Simulation summary

Crystal & Symmetry & System & Theory & Remark & Result & observed \\
\hline
ordered Ta0.5Nb2.5W & I4/mmm & (100)-oriented surface, 4.6 Å thick & hybrid DFT (HSE06) & - & electronic DOS in a window of about ±0.2 eV centered on the Fermi energy 1.146 states/eV per atom & - \\
TlMnF6 & R-3 & - & AM05 & - & electronic DOS in a window of about ±0.2 eV centered on the Fermi energy 0.315 states/eV per atom; spin polarization near the Fermi level 81.37 %; maximum local spin moment 3.434 μ_B & - \\
AgSnSb & P3m1 & (0001) biaxial strain, ε = -0.5% & DFT-PBEsol & - & electronic DOS in a window of about ±0.2 eV centered on the Fermi energy 0.440 states/eV per atom; mean carrier speed at the Fermi energy 9.882 10⁵ m/s; E_strain 0.072 meV/atom; avg. in-plane stress (+ = tension) -0.083 GPa & - \\
Sr2CaInC & P4/mmm & - & DFT-PBEsol & - & electronic DOS in a window of about ±0.2 eV centered on the Fermi energy 1.779 states/eV per atom; C11 34.80 GPa; C12 36.72 GPa; C13 24.82 GPa; C33 64.51 GPa; C44 18.64 GPa & - \\
Ti5NbZn6 & Immm & (001)-oriented surface, 17.8 Å thick & DFT (r2SCAN) & - & electronic DOS in a window of about ±0.2 eV centered on the Fermi energy 0.595 states/eV per atom; spin polarization near the Fermi level 1.12 %; maximum local spin moment 1.322 μ_B & - \\
InGe6Te8 & R-3 & sheet, 1 layer & DFT (LDA) & - & electronic DOS in a window of about ±0.2 eV centered on the Fermi energy 0.786 states/eV per atom & - \\
Y3Co2Ga & P4/mmm & - & DFT (LDA) & - & electronic DOS in a window of about ±0.2 eV centered on the Fermi energy 0.703 states/eV per atom; maximum local spin moment 0.290 μ_B & - \\
Ti2N (dititanium nitride) & P-3m1 & - & DFT (r2SCAN) & - & electronic DOS in a window of about ±0.2 eV centered on the Fermi energy 0.963 states/eV per atom; mean carrier speed at the Fermi energy 2.258 10⁵ m/s; direction-averaged Drude plasma frequency 3.963 eV; basal-plane Drude plasma energy ħω_p 3.788 eV; ħω_p,c 4.293 eV; direction-averaged ρλ 8.705 10⁻¹⁶ Ω m² & - \\
ZnPd2In & Fm-3m & - & hybrid DFT (HSE06) & - & electronic DOS in a window of about ±0.2 eV centered on the Fermi energy 0.291 states/eV per atom; mean carrier speed at the Fermi energy 12.33 10⁵ m/s & - \\
Hf5Mo4 & P-3m1 & - & r²SCAN+SOC & - & electronic DOS in a window of about ±0.2 eV centered on the Fermi energy 1.026 states/eV per atom & - \\
MgCu2Sn & Fm-3m & - & hybrid DFT (HSE06) & - & electronic DOS in a window of about ±0.2 eV centered on the Fermi energy 0.211 states/eV per atom; mean carrier speed at the Fermi energy 9.915 10⁵ m/s & - \\
ScZr2N & Cmmm & - & r²SCAN+SOC & - & electronic DOS in a window of about ±0.2 eV centered on the Fermi energy 0.704 states/eV per atom; mean carrier speed at the Fermi energy 3.783 10⁵ m/s & - \\
FeCo2Ni & I-4m2 & (001) biaxial strain, ε = -1.6% & HISS & doubtful: the run may have ended in a false, metastable or unconverged electronic or spin state & electronic DOS in a window of about ±0.2 eV centered on the Fermi energy 0.444 states/eV per atom; spin polarization near the Fermi level -57.27 %; maximum local spin moment 3.236 μ_B & - \\
HfRh2Co & P4/mmm & - & PBEsol+SOC & - & electronic DOS in a window of about ±0.2 eV centered on the Fermi energy 1.329 states/eV per atom; maximum local spin moment 1.567 μ_B; highest atom-resolved orbital moment m_L in absolute value 0.124 μ_B & - \\
In3BN2P2 & P-4m2 & - & DFT-PBEsol & - & electronic DOS in a window of about ±0.2 eV centered on the Fermi energy 0.121 states/eV per atom & - \\
RhNi3Al4 & P4/mmm & - & HSEsol & - & electronic DOS in a window of about ±0.2 eV centered on the Fermi energy 0.231 states/eV per atom & - \\
TiN (titanium mononitride) & - & - & optPBE-vdW & - & electronic DOS in a window of about ±0.2 eV centered on the Fermi energy 0.438 states/eV per atom; mean carrier speed at the Fermi energy 6.779 10⁵ m/s; direction-averaged Drude plasma frequency 7.504 eV; direction-averaged ρλ 6.114 10⁻¹⁶ Ω m² & plasma energy 7 eV \\
BaMg2AuAg & I4mm & (100) surface, 6.7 Å film & hybrid DFT (HSE06) & - & electronic DOS in a window of about ±0.2 eV centered on the Fermi energy 0.392 states/eV per atom & - \\
BaPbTa2O6 & P4/mmm & (001) biaxial strain, ε = +2% & MS2 & - & electronic DOS in a window of about ±0.2 eV centered on the Fermi energy 0.357 states/eV per atom & - \\
TiSi (titanium monosilicide) & Cmcm & - & rev-vdW-DF2 & - & electronic DOS in a window of about ±0.2 eV centered on the Fermi energy 0.380 states/eV per atom; mean carrier speed at the Fermi energy 3.254 10⁵ m/s & - \\
Ca2RuCoSn4 & Amm2 & (001) biaxial strain, ε = +1.5% & HISS+SOC & doubtful: the cells may be in different spin or electronic states, so their differences needn't come from the stated change & electronic DOS in a window of about ±0.2 eV centered on the Fermi energy 0.433 states/eV per atom & - \\
HfTi2MoN4 & P-3m1 & (11-20)-oriented surface, 7.3 Å thick & optB88-vdW & - & electronic DOS in a window of about ±0.2 eV centered on the Fermi energy 0.497 states/eV per atom & - \\
Ag2CuSbTe4 & I-4 & - & DFT (r2SCAN) & - & electronic DOS in a window of about ±0.2 eV centered on the Fermi energy 0.161 states/eV per atom & - \\
Cu2Sb (dicopper antimonide) & Fm-3m & - & hybrid DFT (HSE06) & - & electronic DOS in a window of about ±0.2 eV centered on the Fermi energy 0.315 states/eV per atom; mean carrier speed at the Fermi energy 10.83 10⁵ m/s & - \\
FePt3Cu2 & Cmmm & (010)-oriented surface, 5.8 Å thick & DFT-PBEsol & - & electronic DOS in a window of about ±0.2 eV centered on the Fermi energy 0.768 states/eV per atom; spin polarization near the Fermi level -33.54 %; maximum local spin moment 3.339 μ_B & - \\
La2PtCu & Amm2 & -2.4% biaxial strain in the (100) plane & DFT (r2SCAN) & - & electronic DOS in a window of about ±0.2 eV centered on the Fermi energy 0.858 states/eV per atom; mean carrier speed at the Fermi energy 4.092 10⁵ m/s; E_strain 6.487 meV/atom; avg. in-plane stress (+ = tension) -1.787 GPa & - \\
TiNi3SiGe & P-6m2 & - & mBEEF & - & electronic DOS in a window of about ±0.2 eV centered on the Fermi energy 0.646 states/eV per atom & - \\
TlInS & Cmcm & -1.6% biaxial strain in the (001) plane & MVS & - & electronic DOS in a window of about ±0.2 eV centered on the Fermi energy 0.154 states/eV per atom & - \\
ordered Hf0.5Zr1.5P & I4mm & - & AM05 & - & electronic DOS in a window of about ±0.2 eV centered on the Fermi energy 0.539 states/eV per atom & - \\
TiPt2Al & P4/mmm & - & DFT (LDA) & - & electronic DOS in a window of about ±0.2 eV centered on the Fermi energy 0.749 states/eV per atom; mean carrier speed at the Fermi energy 3.511 10⁵ m/s & - \\
Ir4CuAl3 & P4/mmm & - & r²SCAN+rVV10 & - & electronic DOS in a window of about ±0.2 eV centered on the Fermi energy 0.305 states/eV per atom & - \\
Fe3Pt & Pm-3n & 120° spin configuration & DFT-PBEsol & - & electronic DOS in a window of about ±0.2 eV centered on the Fermi energy 1.230 states/eV per atom; maximum local spin moment 2.440 μ_B; relative energy ΔE (FM start = 0) 164.4 meV per Fe atom & Fe3Pt (Cu3Au type, Pm-3m): ordered moment 2.7 μB (for Fe, 4.2 K, atomically ordered) \\